Computed values

| formula | symmetry | system | theory | average isomer shift relative to InSb [mm/s] |
|---|---|---|---|---|
| ThSb₂ (thorium diantimonide) | P4/nmm | 121Sb Mössbauer spectrum | r2SCAN+rVV10 | -0.12 |
| MnPdSb₆ | C2/m | 121Sb Mössbauer spectrum | r2SCAN+rVV10 | -1.34 |
| CaPSb₂ | P4mm | 121Sb Mössbauer spectrum | r2SCAN+rVV10 | -1.68 |
| Ca₃LuSb₃ | Cc | 121Sb Mössbauer spectrum | r2SCAN+rVV10 | 1.52 |
| BaCaHgSb₂ | Cmc2₁ | 121Sb Mössbauer spectrum | r2SCAN+rVV10 | 0.64 |
| Sb3SCl7 | Cm | 121Sb Mössbauer spectrum | r2SCAN+rVV10 | -7.59 |
| InSbSe | Cm | 121Sb Mössbauer spectrum | r2SCAN+rVV10 | -1.91 |
| Sb₃Ti₂Zr | Pmc2₁ | 121Sb Mössbauer spectrum | DFT (r2SCAN) | 1.11 |